Calculations on CaRuSi3 (space group I4mm) with r2SCAN yield a bulk modulus of 111 GPa.
Calculations on PbCdSSe (space group P3m1) with r2SCAN yield a volume of 28 Å³/atom.
With BLYP, we obtain for SrPtAuSn2 (space group P4/nmm) (remark: doubtful: it includes the strain energy of another functional's geometry) an energy of formation of -0.6 eV/atom.
Calculations on SrVO3Cl (space group Pnma) with r2SCAN yield a highest polar longitudinal frequency of 1041 cm-1.
Calculations on KSmPdO3 (space group C2/m) with HSE06 (remark: 4f levels left out) yield a calculated least direct gap of 2.67 eV.
Calculations on CrZnAl2 (space group P4/mmm) with r2SCAN yield an energy of formation of -0.1 eV/atom.
With r2SCAN, we obtain for Zr5Sn3Sb (space group P6_3/mcm) a mean Bader charge (Zr) of 1.13 e, a mean Bader charge (Sn) of -1.52 e and a mean Bader charge (Sb) of -1.12 e.
Calculations on ZrNiP2 (space group P4/nmm) with PBEsol+DMFT at 600 K with a fixed double counting, paramagnetic yield a paramagnet's gap by DMFT of 0.0 eV, a mass enhancement by DMFT of 1.11, an electronic heat capacity coefficient γ by DMFT, per formula unit of 2.5 mJ/(mol K²), a largest instantaneous local moment along one axis by DMFT of 0.96 μB and a paramagnet's largest lasting local moment along one axis by DMFT of 0.05 μB.
Calculations on C9H5ClINO (space group P21/c) with r2SCAN+rVV10 yield a mean Bader charge (C) of 0.10 e, a mean Bader charge (H) of 0.07 e, a mean Bader charge (O) of -0.76 e, a mean Bader charge (N) of -0.57 e, a mean Bader charge (I) of 0.29 e and a mean Bader charge (Cl) of -0.18 e.
With r2SCAN+rVV10, we obtain for SnSbSe4 (space group C2/m) an elastic constant (C11) of 34.5 GPa, an elastic constant (C12) of 11.5 GPa, an elastic constant (C13) of 15.6 GPa, an elastic constant (C22) of 97.0 GPa, an elastic constant (C23) of 36.3 GPa and an elastic constant (C33) of 88.0 GPa.
Calculations on MgIn2VF6 (space group Fm-3m) with r2SCAN+U yield an effective density of valence states at 300 K of 4.4e+21 per cm³, a distance to the next valence band of its spin of 0.00 eV and a distance to the valence top of the other spin of 1.36 eV.
Calculations on ScAu3Al7 (space group R-3c) with r2SCAN yield a states at the Fermi level per eV per atom of its element (Sc 3d) of 0.36, a states at the Fermi level per eV per atom of its element (Au 5d) of 0.034 and a states at the Fermi level per eV per atom of its element (Al 3p) of 0.16.
Calculations on La2RuPtSi6 (space group Amm2) with PET-OMat-S (machine-learned potential) yield a volume of 18 Å³/atom.
With r2SCAN, we obtain for PdSn4 (010) (space group Ccce) (terminated by 2 Sn, with Pd beneath) a work function of 4.2 eV.
Calculations on P_Si in ZrSiO4 (space group I4_1/amd) (in the growth environment that most promotes this defect) with r2SCAN with HSE06 band edges yield a formation energy with Fermi level in mid gap of -0.80 eV.
With r2SCAN, we obtain for Ba2AgGe2Si (space group Fmmm) a states at the Fermi level per eV per atom of its element (Ba 5d) of 0.19, a states at the Fermi level per eV per atom of its element (Ag 4d) of 0.012, a states at the Fermi level per eV per atom of its element (Ge 4s) of 0.008, a states at the Fermi level per eV per atom of its element (Ge 4p) of 0.16 and a states at the Fermi level per eV per atom of its element (Si 3p) of 0.065.